Co7Ag (space group Fmm2) by PBEsol+DMFT → Sommerfeld coefficient γ 158.88 mJ/(mol K²)
orthorhombic LiSr₃As₂H (space group Pnma, #62) by r²SCAN → S_vib(50 K) 28.0 J/(mol K), S_vib(100 K) 84.7 J/(mol K), S_vib(200 K) 168.7 J/(mol K), S_vib(298 K) 225.4 J/(mol K), S_vib(600 K) 336.0 J/(mol K), S_vib(1000 K) 422.1 J/(mol K)
amorphous Sn73Ga21Zr6 oxide by r2SCAN+rVV10 (remark: a learned potential made the glass) → vibrational entropy at 300 K 2.32 k_B per atom, zero point energy EZP 69.5 meV/atom
monoclinic Ca₂Fe₂CP₂ (space group C2/m, #12) by r²SCAN → energy above the hull (EAH) 83 meV/atom, crystal binding energy relative to isolated atoms 4.65 eV/atom, DOS at the Fermi level 0.23 per eV per atom, γ_band 3.78 mJ/(mol K²), calculated density 3.92 g/cm3
Al₀.₈₉Si₀.₁₁O₀.₆₂₂N₀.₆₂₂ glass by r2SCAN+rVV10 (remark: a learned potential made the glass) → vibrational entropy at 300 K 1.43 k_B per atom, zero point energy EZP 95.3 meV/atom
orthorhombic BaErCuSe₃ (space group Cmcm, #63) by r2SCAN+rVV10 → S_vib(50 K) 35.4 J/(mol K), S_vib(100 K) 97.8 J/(mol K), S_vib(200 K) 187.2 J/(mol K), S_vib(298 K) 244.2 J/(mol K), S_vib(600 K) 346.8 J/(mol K), S_vib(1000 K) 423.0 J/(mol K)
monoclinic Fe₂Pd₈Sb (space group C2/m, #12) by r²SCAN → energy above the hull (EAH) 24 meV/atom, crystal binding energy relative to isolated atoms 4.29 eV/atom, DOS at the Fermi level 0.51 per eV per atom, γ_band 13.3 mJ/(mol K²), calculated density 10.86 g/cm3, ΔEf with SOC -0.228 eV/atom
trigonal Sr₃Fe₃NbSi₂O₁₄ (space group P321, #150) by harmonic phonons in HSE06 (as a correction to r2SCAN's, with PBEsol+U's Born charges) → phonon entropy at 298 K calculated with the HSE06 hybrid functional 472 J/(mol K), lattice heat capacity at 298 K from HSE06 harmonic phonons 421 J/(mol K), HSE06 ratio of the top to the bottom of the first phonon gap (1 if gapless) 1.1, highest Γ-point phonon frequency without LO-TO splitting (HSE06) 995 cm-1, HSE06 most negative phonon frequency (0 if no imaginary modes) 0 cm-1, lowest zone-center optical phonon frequency (HSE06, imaginary shown as negative) 58 cm-1
triclinic CuS₂O₆F₂ (space group P1̄, #2) by r2SCAN+rVV10 → S_vib(50 K) 24 J/(mol K), S_vib(100 K) 69 J/(mol K), S_vib(200 K) 148 J/(mol K), S_vib(298 K) 213 J/(mol K), S_vib(600 K) 360 J/(mol K), S_vib(1000 K) 486 J/(mol K)
Ti6Al2C (space group Fm-3m) by PBEsol+DMFT → Sommerfeld coefficient γ 68.364 mJ/(mol K²)
trigonal K₃Cu₂ZnF₉ (space group P3̄m1, #164) by r²SCAN → energy above the hull (EAH) 23 meV/atom, crystal binding energy relative to isolated atoms 3.83 eV/atom, DOS at the Fermi level 0.10 per eV per atom, γ_band 3.5 mJ/(mol K²), calculated density 4.09 g/cm3
β-cristobalite SiO₂ (space group I4̄2d, #122) by PET-OMAD-S (machine-learned potential) → lowest zone-center optical phonon frequency (negative if imaginary) 129.6 cm-1, isotropically averaged linear thermal expansion coefficient (TEC) at 300 K 13.19 ppm/K, linear thermal expansivity normal to the c-axis at 300 K 18.25 ppm/K, linear expansion coefficient α∥c at 300 K 3.078 ppm/K, Grüneisen parameter at 300 K 0.496, isobaric heat capacity at 300 K 45.90 J/(mol K) [lab value: SiO2 (amorphous, silica glass): linear thermal expansion coefficient 0.55 10⁻⁶/K; SiO2 (low quartz, P3121): linear thermal expansion coefficient 14 10⁻⁶/K (along c, 273 to 833 K); SiO2 (quartz, P3121): linear thermal expansion coefficient 14 10⁻⁶/K (in the basal plane, 273 to 373 K); SiO2 (α): Grüneisen parameter 0.7, heat capacity 44.43 J/(mol K) (298 K)]
zinc-blende BN by r2SCAN, quasi-harmonic to first order, at constant pressure, with the electrons' part, if any → heat capacity at constant pressure at 300 K (r2SCAN) 16.2 J/(mol K) [lab value: heat capacity 14.9 J/(mol K) (zincblende, 300 K)]
tetragonal Mg₉In₂Al (space group P4/mmm, #123) by r²SCAN → energy above the hull (EAH) 9 meV/atom, crystal binding energy relative to isolated atoms 2.05 eV/atom, DOS at the Fermi level 0.35 per eV per atom, γ_band 10.0 mJ/(mol K²), calculated density 3.03 g/cm3
monoclinic Sr₆Cr₂RuO₁₂ (space group C2/m, #12) by r²SCAN → energy above the hull (EAH) 3 meV/atom, crystal binding energy relative to isolated atoms 5.45 eV/atom, DOS at the Fermi level 0.17 per eV per atom, γ_band 8.2 mJ/(mol K²), calculated density 5.54 g/cm3
tetragonal V₂RuB₂ (space group P4/mbm, #127) by r²SCAN → energy above the hull (EAH) 61 meV/atom, crystal binding energy relative to isolated atoms 6.28 eV/atom, DOS at the Fermi level 0.70 per eV per atom, γ_band 8.25 mJ/(mol K²), calculated density 7.51 g/cm3
BiCuSnS4 (space group Imma) by r²SCAN → CV at 50 K 54.6 J/(mol K), CV at 100 K 107.8 J/(mol K), CV at 200 K 150.5 J/(mol K), CV at 298 K 163.1 J/(mol K), CV at 600 K 171.5 J/(mol K), CV at 1000 K 173.6 J/(mol K)
LaNiCu4 (space group P-6m2) by r²SCAN → Eliashberg coupling constant λ 0.28, proportion of the total e-ph coupling strength λ carried by the three lowest-lying branches 35 %, superconducting transition temperature 0.00 K, superconducting critical temperature Tc (anisotropic calculation) 0.00 K, renormalized Sommerfeld coefficient γ0(1 + λep) 8.1 mJ/(K² mol of formula units), spin-summed Fermi-level DOS 0.45 per eV per atom [lab value: LaNiCu4 (Haucke compound, P6/mmm): Sommerfeld coefficient 10.08 mJ/(mol K²) (polycrystal, low-temperature calorimetry)]
orthorhombic Fe₄Ni₃Pd (space group Pmma, #51) by r²SCAN → energy above the hull (EAH) 47 meV/atom, crystal binding energy relative to isolated atoms 4.65 eV/atom, DOS at the Fermi level 0.60 per eV per atom, γ_band 11.36 mJ/(mol K²), calculated density 8.86 g/cm3
hexagonal Nb₃GaC₂ (space group P6₃/mmc, #194) by r²SCAN → energy above the hull (EAH) 0.0 meV/atom, crystal binding energy relative to isolated atoms 6.87 eV/atom, DOS at the Fermi level 0.26 per eV per atom, γ_band 3.66 mJ/(mol K²), calculated density 7.73 g/cm3
cubic IrRu₇ (space group Fm3̄m, #225), keeping the IrNi₇ lattice by PBEsol+DMFT → Sommerfeld coefficient γ 16.360 mJ/(mol K²)
orthorhombic Ca₂CoB₁₀ (space group Pbam, #55) by r²SCAN → energy above the hull (EAH) 19 meV/atom, crystal binding energy relative to isolated atoms 5.88 eV/atom, DOS at the Fermi level 0.05 per eV per atom, γ_band 1.4 mJ/(mol K²), calculated density 3.16 g/cm3
Co₇₅Hf₁₄B₁₁ glass (at.%) by r²SCAN (remark: a learned potential made the glass) → vibrational entropy at 300 K 3.56 k_B per atom, zero point energy EZP 40.3 meV/atom
Ca3Ni4Ge4 (space group Immm) by r²SCAN → energy above the hull (EAH) 27 meV/atom, crystal binding energy relative to isolated atoms 4.22 eV/atom, DOS at the Fermi level 0.54 per eV per atom, γ_band 14.0 mJ/(mol K²), calculated density 5.40 g/cm3